Computed values

- CdBaOS in #186: SevenNet-l3i5 (machine-learned potential) C44 21.38 GPa, Poisson's ratio (Voigt–Reuss–Hill average) 0.326, longitudinal wave speed c$_L$ in a polycrystal 3.920 km s⁻¹, v$_t$ (polycrystal) 1.992 km s⁻¹, Debye temperature (elastic) 228.2 K
- BaNa$_4$Sb$_2$ in #166: PET-OMat-S+D3(BJ) (machine-learned potential) C44 13.32 GPa, Poisson's ratio (Voigt–Reuss–Hill average) 0.231, longitudinal wave speed c$_L$ in a polycrystal 3.545 km s⁻¹, v$_t$ (polycrystal) 2.097 km s⁻¹, Debye temperature (elastic) 221.9 K
- Mo$_2$W$_3$Nb$_4$ in #164: SevenNet-l3i5 (machine-learned potential) C44 52.44 GPa, Poisson's ratio (Voigt–Reuss–Hill average) 0.398, longitudinal wave speed c$_L$ in a polycrystal 4.869 km s⁻¹, v$_t$ (polycrystal) 2.006 km s⁻¹, Debye temperature (elastic) 263.1 K
- Mg2HgZn3Se6 in P3m1: SevenNet-l3i5 (machine-learned potential) C44 14.49 GPa, Poisson's ratio (Voigt–Reuss–Hill average) 0.342, longitudinal wave speed c$_L$ in a polycrystal 3.789 km s⁻¹, v$_t$ (polycrystal) 1.859 km s⁻¹, Debye temperature (elastic) 210.0 K
- Sn$_3$TiSc$_2$Na$_2$O$_{12}$ in #146: MACE-MPA-0 (machine-learned potential) C44 70.38 GPa, highest Gamma-point phonon wavenumber of the calculated cell 723.8 cm⁻¹, NaScTi$_2$O$_6$–NaScSn$_2$O$_6$ mixing energy (R3 endmembers as reference) 2.080 meV/atom, Poisson's ratio (Voigt–Reuss–Hill average) 0.283, longitudinal wave speed c$_L$ in a polycrystal 6.837 km s⁻¹, v$_t$ (polycrystal) 3.760 km s⁻¹
- Mg4Ag3Ge in R-3m: PET-MAD-S 1.6 (machine-learned potential) C44 20.52 GPa, Poisson's ratio (Voigt–Reuss–Hill average) 0.342, longitudinal wave speed c$_L$ in a polycrystal 4.065 km s⁻¹, v$_t$ (polycrystal) 1.992 km s⁻¹, Debye temperature (elastic) 254.0 K
- rhombohedral LiAlSe2 (lithium aluminum selenide) in R-3m: PET-OMat-S (machine-learned potential) C44 17.83 GPa, Poisson's ratio (Voigt–Reuss–Hill average) 0.249, longitudinal wave speed c$_L$ in a polycrystal 4.545 km s⁻¹, v$_t$ (polycrystal) 2.627 km s⁻¹, Debye temperature (elastic) 325.0 K
- AlFe$_6$Si in #123: PET-OMat-S (machine-learned potential) C44 118.0 GPa, Poisson's ratio (Voigt–Reuss–Hill average) 0.326
- NiFe$_2$W in #123: PET-OMat-S (machine-learned potential) C44 176.6 GPa, Poisson's ratio (Voigt–Reuss–Hill average) 0.244, longitudinal wave speed c$_L$ in a polycrystal 5.335 km s⁻¹, v$_t$ (polycrystal) 3.104 km s⁻¹, Debye temperature (elastic) 451.0 K
- V4Pt in R-3m: PET-OMat-S (machine-learned potential) C44 88.29 GPa, Poisson's ratio (Voigt–Reuss–Hill average) 0.343, longitudinal wave speed c$_L$ in a polycrystal 5.548 km s⁻¹, v$_t$ (polycrystal) 2.712 km s⁻¹, Debye temperature (elastic) 378.7 K
- Ga$_5$InB$_2$P$_8$ in #160: MACE-MPA-0 (machine-learned potential) C44 32.03 GPa, Poisson's ratio (Voigt–Reuss–Hill average) 0.305, empirically estimated Vickers hardness 5.374 GPa, longitudinal wave speed c$_L$ in a polycrystal 5.662 km s⁻¹, v$_t$ (polycrystal) 2.997 km s⁻¹, Debye temperature (elastic) 372.5 K
- AlIn$_6$P$_6$Sb in #160: r2SCAN C44 27.90 GPa, Poisson's ratio (Voigt–Reuss–Hill average) 0.288, empirically estimated Vickers hardness 4.841 GPa, longitudinal wave speed c$_L$ in a polycrystal 4.822 km s⁻¹, v$_t$ (polycrystal) 2.630 km s⁻¹, Debye temperature (elastic) 294.1 K
- hexagonal close-packed Ag: PET-OMAD-S (machine-learned potential) C44 35.33 GPa, Poisson's ratio (Voigt–Reuss–Hill average) 0.341, longitudinal wave speed c$_L$ in a polycrystal 3.965 km s⁻¹, v$_t$ (polycrystal) 1.948 km s⁻¹, Debye temperature (elastic) 255.2 K; vs expt.: Ag (Fm-3m): longitudinal speed of sound = 3.6 km/s (approximate), transverse speed of sound = 1660 m/s; Ag (phase not stated): Poisson's ratio = 0.37 (drawn, annealed), Debye temperature = 215 K (35 to 873 K, calorimetric, mean value fitted over temperature range)
- wurtzite HgTe in #186: r2SCAN C44 11.05 GPa, Poisson's ratio (Voigt–Reuss–Hill average) 0.349, longitudinal wave speed c$_L$ in a polycrystal 2.738 km s⁻¹, v$_t$ (polycrystal) 1.320 km s⁻¹, Debye temperature (elastic) 134.2 K; vs expt.: HgTe (F-43m): Poisson's ratio = 0.35 (290 K, Hill average from single-crystal stiffnesses), longitudinal speed of sound = 2.76 km/s (298 K); HgTe (zinc blende, F-43m): Debye temperature = 142 K (from elastic constants)
- Cd$_3$Ni in #221: PBEsol C44 46.74 GPa, Poisson's ratio (Voigt–Reuss–Hill average) 0.359, longitudinal wave speed c$_L$ in a polycrystal 3.823 km s⁻¹, v$_t$ (polycrystal) 1.792 km s⁻¹, Debye temperature (elastic) 232.9 K
- LaFe2Sn in P63/mmc: MACE-MPA-0 (machine-learned potential) C44 20.86 GPa, Poisson's ratio (Voigt–Reuss–Hill average) 0.302, longitudinal wave speed c$_L$ in a polycrystal 3.974 km s⁻¹, v$_t$ (polycrystal) 2.117 km s⁻¹, Debye temperature (elastic) 251.5 K